[r2SCAN+U] MnGe(BO3)2 (space group R-3), at 300 K: cubic anharmonicity of the forces at classical thermal amplitudes as a percentage of the harmonic term = 12, 4ph percentage of the scattering rate of heat-carrying modes = 5, off-diagonal contribution to lattice thermal conductivity in percent = 2
[r2SCAN meta-GGA] perovskite CuKF3 (space group #140), T/K = 300: cubic anharmonicity of the forces at classical thermal amplitudes as a percentage of the harmonic term = 24, 4ph percentage of the scattering rate of heat-carrying modes = 25, off-diagonal contribution to lattice thermal conductivity in percent = 19
[r2SCAN+rVV10] defect chalcopyrite CdGa2Te4 (space group I-4), at 600 K: cubic anharmonicity of the forces at classical thermal amplitudes as a percentage of the harmonic term = 27, 4ph percentage of the scattering rate of heat-carrying modes = 18, off-diagonal contribution to lattice thermal conductivity in percent = 4
[r2SCAN meta-GGA] Al2Nb3C (space group #213), T/K = 300: cubic anharmonicity of the forces at classical thermal amplitudes as a percentage of the harmonic term = 11, 4ph percentage of the scattering rate of heat-carrying modes = 2, off-diagonal contribution to lattice thermal conductivity in percent = 1
[r2SCAN meta-GGA] Sr2P2S6 (space group #14), T/K = 300: cubic anharmonicity of the forces at classical thermal amplitudes as a percentage of the harmonic term = 16, 4ph percentage of the scattering rate of heat-carrying modes = 7, off-diagonal contribution to lattice thermal conductivity in percent = 8
[r2SCAN+rVV10] SrSb (space group #189), T/K = 300: cubic anharmonicity of the forces at classical thermal amplitudes as a percentage of the harmonic term = 23, 4ph percentage of the scattering rate of heat-carrying modes = 6, off-diagonal contribution to lattice thermal conductivity in percent = 6
[r2SCAN meta-GGA] Sn2Co21B6 (space group #225), T/K = 300: cubic anharmonicity of the forces at classical thermal amplitudes as a percentage of the harmonic term = 17, 4ph percentage of the scattering rate of heat-carrying modes = 4, off-diagonal contribution to lattice thermal conductivity in percent = 7
[r2SCAN meta-GGA] Al6Fe (space group #63), T/K = 300: cubic anharmonicity of the forces at classical thermal amplitudes as a percentage of the harmonic term = 16, 4ph percentage of the scattering rate of heat-carrying modes = 10, off-diagonal contribution to lattice thermal conductivity in percent = 12
[r2SCAN meta-GGA] Bi2HoO4Br (space group #123), T/K = 600: cubic anharmonicity of the forces at classical thermal amplitudes as a percentage of the harmonic term = 21, 4ph percentage of the scattering rate of heat-carrying modes = 16, off-diagonal contribution to lattice thermal conductivity in percent = 10
[r2SCAN meta-GGA] Ti3VN4 (space group Pm-3m), at 300 K: cubic anharmonicity of the forces at classical thermal amplitudes as a percentage of the harmonic term = 13, 4ph percentage of the scattering rate of heat-carrying modes = 28, off-diagonal contribution to lattice thermal conductivity in percent = 1
[r2SCAN meta-GGA] akimotoite (MgSiO3) (space group #148), T/K = 600: cubic anharmonicity of the forces at classical thermal amplitudes as a percentage of the harmonic term = 14, 4ph percentage of the scattering rate of heat-carrying modes = 6, off-diagonal contribution to lattice thermal conductivity in percent = 8
[r2SCAN meta-GGA] BiMg2O2(PO4) (space group Pnma), at 300 K: cubic anharmonicity of the forces at classical thermal amplitudes as a percentage of the harmonic term = 14, 4ph percentage of the scattering rate of heat-carrying modes = 18, off-diagonal contribution to lattice thermal conductivity in percent = 14
[r2SCAN meta-GGA] Sc2CrTeO8 (space group Cmmm), at 300 K: cubic anharmonicity of the forces at classical thermal amplitudes as a percentage of the harmonic term = 14, 4ph percentage of the scattering rate of heat-carrying modes = 3, off-diagonal contribution to lattice thermal conductivity in percent = 3
[r2SCAN+rVV10] CoYbCsS3 (space group #63), T/K = 300: cubic anharmonicity of the forces at classical thermal amplitudes as a percentage of the harmonic term = 21, 4ph percentage of the scattering rate of heat-carrying modes = 13, off-diagonal contribution to lattice thermal conductivity in percent = 2
[r2SCAN meta-GGA] β-RuP4 (space group P-1), at 600 K: cubic anharmonicity of the forces at classical thermal amplitudes as a percentage of the harmonic term = 16, 4ph percentage of the scattering rate of heat-carrying modes = 4, off-diagonal contribution to lattice thermal conductivity in percent = 2
[r2SCAN+U] MoTa2Ba3O9 (space group #164), T/K = 300: cubic anharmonicity of the forces at classical thermal amplitudes as a percentage of the harmonic term = 15, 4ph percentage of the scattering rate of heat-carrying modes = 5, off-diagonal contribution to lattice thermal conductivity in percent = 4